Compound  Symmetry  Theory  Result  experimental value
CaBe2Ge2  P4/nmm  DFT-PBE  D$_{calc}$ 4.21 g/cm3; E$_{compound}$ − E$_{competing}$ phases 31 meV per atom; atomization energy per atom 3.63 eV per atom; N(E$_F$) 0.15 per eV per atom  density = 4.21 g/cm³ (CaBe2Ge2 type, X-ray diffraction)
PdSnF$_6$  Fm$\bar{3}$m  DFT-r2SCAN  D$_{calc}$ 4.01 g/cm3; atomization energy per atom 3.77 eV per atom  -
MgAuIn  F-43m  DFT-PBEsol  D$_{calc}$ 8.41 g/cm3; N(E$_F$) 0.39 per eV per atom  -
Li$_2$TiCl$_6$  P$\bar{3}$1m  r2SCAN+rVV10  D$_{calc}$ 2.54 g/cm3; E$_{compound}$ − E$_{competing}$ phases 39 meV per atom; atomization energy per atom 3.74 eV per atom  -
Na$_3$Ni$_3$SnO$_8$  C2/m  r2SCAN+U  D$_{calc}$ 4.92 g/cm3; E$_{compound}$ − E$_{competing}$ phases 75 meV per atom  -
Ruddlesden-Popper strontium orthotitanate  I4/mmm  DFT-r2SCAN  D$_{calc}$ 5.01 g/cm3; E$_{compound}$ − E$_{competing}$ phases -11 meV per atom; atomization energy per atom 6.15 eV per atom  density = 4.7 g/cm³
Pa(BH4)4  I-42m  r2SCAN+rVV10  D$_{calc}$ 3.31 g/cm3; E$_{compound}$ − E$_{competing}$ phases 25 meV per atom; atomization energy per atom 3.48 eV per atom; N(E$_F$) 0.34 per eV per atom  Pa(BH4)4 (phase not stated): density = 2.63 g/cm³
SrCu$_2$Te$_2$  P$\bar{3}$m1  DFT-r2SCAN  D$_{calc}$ 6.12 g/cm3; E$_{compound}$ − E$_{competing}$ phases 87 meV per atom; atomization energy per atom 3.59 eV per atom  -
La$_3$O$_3$(BO$_3$)  Pmn2$_1$  DFT-r2SCAN  D$_{calc}$ 4.78 g/cm3; atomization energy per atom 6.88 eV per atom  -
KFe$_2$Cr$_2$O$_7$  P312  r2SCAN+U  D$_{calc}$ 3.96 g/cm3  -
Lu$_4$B$_6$O$_{15}$  R3  DFT-r2SCAN  D$_{calc}$ 4.78 g/cm3; E$_{compound}$ − E$_{competing}$ phases 133 meV per atom; atomization energy per atom 6.94 eV per atom  -
HfIr  Pnma  DFT-PBE  D$_{calc}$ 16.86 g/cm3; E$_{compound}$ − E$_{competing}$ phases 37 meV per atom; atomization energy per atom 7.78 eV per atom; N(E$_F$) 0.48 per eV per atom  -
magnesium cobalt hydride  P4/nmm  DFT-PBE  D$_{calc}$ 2.87 g/cm3; E$_{compound}$ − E$_{competing}$ phases -71 meV per atom; atomization energy per atom 2.68 eV per atom  density = 2.882 g/cm³
ScPdSn  P$\bar{6}$2c  DFT-r2SCAN  D$_{calc}$ 7.70 g/cm3; E$_{compound}$ − E$_{competing}$ phases -37 meV per atom; atomization energy per atom 4.68 eV per atom; N(E$_F$) 0.32 per eV per atom  -
PSeS  Fdd2  DFT-r2SCAN  D$_{calc}$ 2.88 g/cm3; E$_{compound}$ − E$_{competing}$ phases 99 meV per atom; atomization energy per atom 3.01 eV per atom  -
Nb3Re  Fm-3m  DFT-r2SCAN  D$_{calc}$ 11.41 g/cm3; E$_{compound}$ − E$_{competing}$ phases 5 meV per atom; atomization energy per atom 6.94 eV per atom; N(E$_F$) 0.65 per eV per atom  -
MgCu2-type ScFe$_2$  -  DFT-PBE  D$_{calc}$ 6.18 g/cm3; E$_{compound}$ − E$_{competing}$ phases -115 meV per atom; atomization energy per atom 4.93 eV per atom; N(E$_F$) 0.78 per eV per atom  -
CeZrAs$_4$  P4mm  DFT-r2SCAN  D$_{calc}$ 6.96 g/cm3; atomization energy per atom 4.49 eV per atom; N(E$_F$) 0.449 per eV per atom  -
K2Ca(CO3)2  P-3m1  DFT-r2SCAN  D$_{calc}$ 2.43 g/cm3; E$_{compound}$ − E$_{competing}$ phases 30 meV per atom; atomization energy per atom 5.42 eV per atom  K2Ca(CO3)2 (fairchildite, P63/mmc): density = 2.441 g/cm³ (X-ray density)
CoIr$_3$Be$_3$  R$\bar{3}$  DFT-r2SCAN  D$_{calc}$ 14.35 g/cm3; E$_{compound}$ − E$_{competing}$ phases 67 meV per atom; atomization energy per atom 5.79 eV per atom; N(E$_F$) 0.46 per eV per atom  -
GdScSb  P4/nmm  r2SCAN+rVV10  D$_{calc}$ 6.92 g/cm3; E$_{compound}$ − E$_{competing}$ phases -42 meV per atom; atomization energy per atom 4.78 eV per atom; N(E$_F$) 0.52 per eV per atom  -
Nb3Cr3C  Fd-3m  DFT-r2SCAN  D$_{calc}$ 7.81 g/cm3; E$_{compound}$ − E$_{competing}$ phases 139 meV per atom; atomization energy per atom 5.45 eV per atom; N(E$_F$) 0.19 per eV per atom  -
Hf3ZrNi4Sn4  P-43m  DFT-PBEsol  D$_{calc}$ 10.05 g/cm3; nearest-neighbor distance averaged over all atoms 2.613 angstrom; a-axis length 6.043 angstrom; average bond length from Hf to its 4 closest atoms 2.613 angstrom; average bond length from Zr to its 4 closest atoms 2.627 angstrom  -
PbPtF8  P1  DFT-r2SCAN  D$_{calc}$ 6.96 g/cm3; E$_{compound}$ − E$_{competing}$ phases 26 meV per atom; atomization energy per atom 3.28 eV per atom  -